Simulation summary

[DFT-r2SCAN] CdZnS2 (Pmc21): C_V,m at 50 K = 29.6 J/(mol K), C_V,m at 100 K = 56.4 J/(mol K), C_V,m at 200 K = 82.8 J/(mol K), C_V,m at 298 K = 91.6 J/(mol K), C_V,m at 600 K = 97.6 J/(mol K), C_V,m at 1000 K = 98.8 J/(mol K)